Calculated properties

According to r2SCAN+rVV10, CsTlCeBr$_6$ in No. 163 has an electron occupation of the 4f subshell per cerium atom of 1.0, a barycentre of the filled part of the Ce 4f band referenced to the valence band edge E$_v$ of -0.83 eV, an electron occupation of the 4p subshell per bromine atom of 5.3 and a barycentre of the filled part of the Br 4p band referenced to the valence band edge E$_v$ of -1.27 eV. At the HSE level, Sr11GaBi6Sb3 in Iba2 shows a computed energy gap of 1.0 eV. According to r2SCAN+rVV10, BaGd$_2$Se$_4$ in No. 62 has an opposite-spin valence band edge below the VBM of 0.03 eV and an energy separation between the spin-up and spin-down conduction band minima of 0.09 eV. According to r2SCAN+rVV10, CsNaPuBr$_6$ in No. 163 has a local magnetic moment on Pu of 4.00 μB and a local magnetic moment on Br of -0.03 μB. At the r2SCAN+rVV10 with HSE06 band edges level, a barium-on-cesium substitution in Cs$_2$LiScCl$_6$ in No. 166 (6c position, (x, y, z) = (0, 0, 0.13), growth chemical potentials minimizing the defect's E$_{form}$) (remark: further charges may be stable) shows a defect formation energy of the +1 charge state for E$_F$ at the valence band edge of -4.16 eV and a defect formation energy of the 0 charge state for E$_F$ at the valence band edge of 0.08 eV. At the PET-OMAD-S (machine-learned potential) level, Ca$_2$SbTaO$_6$ in No. 148 (pressurized to 6 GPa) (remark: without LO-TO splitting) shows a highest Γ-point phonon frequency of 752 1/cm. According to r²SCAN, RuIr in No. 129 has a mass per unit volume of 17.57 g/cm³, an energy relative to the most stable decomposition products of 54 meV atom⁻¹, a cohesive energy of 6.71 eV/atom and a DOS at the Fermi level of 0.87 per eV per atom. According to r2SCAN + SOC, Nb$_2$S$_9$ in No. 2 (remark: The undoped crystal's own electrons and holes change the coefficient by 10 μV/K or more up to 10¹⁸ per cm³ at 900 K, and the second set's often at heavier doping and lower temperature too. Those values hang on the gap, and on giving electrons and holes the same relaxation time. r2SCAN usually makes a gap too narrow. HSE06 gives these bands a gap of 2.04 eV) has a ratio of electrical conductivity to relaxation time along the highest-conductivity axis at 600 K without doping of 2.5e-05 ×10¹⁸ per Ω m s, a ratio of electrical conductivity to relaxation time along the highest-conductivity axis at 900 K without doping of 0.0026 ×10¹⁸ per Ω m s, an intrinsic conductivity per relaxation time σ/τ at 600 K along the second most conductive axis of 1.3e-05 ×10¹⁸ per Ω m s, an intrinsic conductivity per relaxation time σ/τ at 900 K along the second most conductive axis of 0.0013 ×10¹⁸ per Ω m s, an intrinsic conductivity per relaxation time σ/τ at 600 K along the least conductive axis of 1.1e-05 ×10¹⁸ per Ω m s and an intrinsic conductivity per relaxation time σ/τ at 900 K along the least conductive axis of 0.0011 ×10¹⁸ per Ω m s. At the r²SCAN level, HfTaSi$_2$As$_2$ in No. 99 shows an interband contribution to ε$_2$ at 3 eV of 25 and an interband contribution to ε$_2$ at 5 eV of 16. According to r2SCAN+U, V$_4$O$_7$F$_5$ in No. 1 has an effective mass of electrons of 4.00 m0. According to r2SCAN+rVV10, Cu$_2$InAlTe$_4$ in No. 121 has a ΔE(VB1–VB2) of 0.00 eV. At the HSE level, marokite (CaMn$_2$O$_4$) shows a frequency of the highest optical mode at Γ calculated with the HSE06 hybrid functional, neglecting LO–TO splitting of 739 1/cm, a HSE06 integrated intensity of the strongest infrared band of 1506 km/mol per formula unit, a total IR intensity per unit volume (HSE06) of 75.97 km/mol per Å³ and a strongest IR line intensity normalized to the sum of all IR intensities, calculated with HSE06 of 26 %. According to HSE, holes in KTmS2 in R-3m has a max. power factor/τ (T = 300 K) of 12 ×10¹⁰ W/(m K² s), a max. power factor/τ (T = 600 K) of 26 ×10¹⁰ W/(m K² s) and a max. power factor/τ (T = 900 K) of 43 ×10¹⁰ W/(m K² s). At the SevenNet-0 (machine-learned potential) level, CaNi$_3$ in No. 166 shows a frequency of the lowest Γ-point optical mode (negative values denote imaginary frequencies) of 106.3 1/cm. At the r2SCAN + SOC level, Ag$_2$ZnSiTe$_4$ in No. 82 (remark: The undoped crystal's own electrons and holes change the coefficient by 10 μV/K or more up to 10¹⁸ per cm³ at 900 K, and the second set's often at heavier doping and lower temperature too. Those values hang on the gap, and on giving electrons and holes the same relaxation time. r2SCAN usually makes a gap too narrow. HSE06 gives these bands a gap of 1.38 eV) shows an intrinsic thermopower at 600 K with a scattering rate proportional to the density of states of -690 μV/K and an intrinsic thermopower at 900 K with a scattering rate proportional to the density of states of -415 μV/K. At the r2SCAN+rVV10 level, HfW$_2$(111) deposited on BeO(0001)A shows a closest atomic contact across the interface of 2.29 Å and an interface dipole barrier of 1.01 eV. According to r2SCAN+U+rVV10, CsRbFe$_2$Cl$_8$ in No. 12 has a Rb NQCC (absolute value) of 13.9 MHz, a highest nuclear quadrupole resonance frequency of rubidium of 7.30 MHz, a main component V$_{zz}$ of the EFG tensor at Fe of -1.45 ×10²¹ V/m² and an EFG asymmetry parameter η at the Fe site of 0.25. At the r2SCAN shifted to the HSE06 gap level, ordered Cs$_{0.75}$Na$_{0.25}$Pb in No. 63 shows a refractive index along the a axis at 589 nm of 3.35, a RI at 589 nm (along b) of 4.29 and a refractive index at 589 nm for light polarized along c of 3.65. According to r²SCAN, ScHfGa$_2$ in No. 123 has a net magnetization of 0.1 μB/atom. At the r2SCAN+rVV10 level, BiO$_2$(100) deposited on SnWO$_4$(010) shows a work of separation (WoS) of 2.23 J m⁻², a closest atomic contact across the interface of 1.99 Å and an interface dipole barrier of -0.08 eV. At the r2SCAN+SOC level, Hf4ZrN4 in I4/m (-1.5% biaxial strain in the (001) plane) (remark: doubtful: the average over energy may be far from the value at the Fermi level itself, and can even change the other way) shows a mean density of states in a window of roughly ±0.2 eV centred on E$_F$ of 0.421 states/eV per atom. According to r2SCAN+rVV10 with HSE06 band edges, La$_2$Zr$_2$O$_7$(110) on GaO$_2$H(100) has a hole barrier from the film into the substrate of 1.13 eV and an electron barrier from the substrate into the film of 1.16 eV. At the r2SCAN+rVV10 level, Cu2InGaTe2Se2 in C2 (at 300 K) shows a median mean free path of heat carriers of 120 nm, a median speed of heat-carrying phonons of 2.0 km s⁻¹ and a median τ$_{ph}$ (heat carriers) of 54 ps. According to PET-OMat-S (machine-learned potential), Co$_2$N in No. 58 (shear strain of +3.6% between the [010] and [100] directions) has a frequency of the lowest Γ-point optical mode (negative values denote imaginary frequencies) of 109.2 1/cm.